Calculated properties

Q: What does DFT (r2SCAN) give for Ga2Sc5Ge (space group I4/mcm, #140)?
A: The number of interstitial electrons per formula unit is 0.25.